First-principles data

EuNiAl<sub>4</sub> in Cmcm, No. 63 / DFT-r2SCAN / cell volume V (Z = 4) 424.1 Å³ / volume per atom 17.67 Å³
cadmium carbodiimide (CdCN<sub>2</sub>) in I-42d, No. 122 / DFT-PBEsol / cell volume V 536.0 Å³ / number of formula units Z 8
Fe4HgSb12 in Im-3 / DFT-r2SCAN / cell volume V (Z = 2) 793.9 Å³
Ca<sub>2</sub>Pd<sub>4</sub>AlSn<sub>3</sub> in P-4m2, No. 115 / DFT-r2SCAN / cell volume V (10 atoms) 214.0 Å³
SrGaGe in P63/mmc / DFT-r2SCAN / cell volume V 298.7 Å³ / number of formula units Z 4 / volume per atom 24.89 Å³
Sc<sub>2</sub>RhAl<sub>3</sub> in P6<sub>3</sub>/mmc, No. 194 / DFT-r2SCAN / cell volume V 205.6 Å³ / number of atoms in the cell 12
wulfenite (PbMoO4) in I41/a / DFT-r2SCAN / cell volume V (24 atoms) 359.0 Å³
bismuth tellurium chloride (BiTeCl) in P6<sub>3</sub>mc, No. 186 / r2SCAN+D4 / cell volume V 200.9 Å³ / number of formula units Z 2
Ru<sub>3</sub>Ga<sub>2</sub>Al in Cmmm, No. 65 / DFT-PBEsol / cell volume V (Z = 2) 159.5 Å³
AuHg<sub>3</sub> in P6<sub>3</sub>/mmc, No. 194 / PBE+D3(BJ) / cell volume V (Z = 2) 172.5 Å³ / volume per atom 21.56 Å³
NiCo5Ge3 in P63/mcm / SevenNet-l3i5 (machine-learned potential) / cell volume V (Z = 2) 209.3 Å³ / volume per atom 11.63 Å³
Pt2CuSi4 in R-3m / DFT-r2SCAN / cell volume V (hexagonal axes, 21 atoms) 325.3 Å³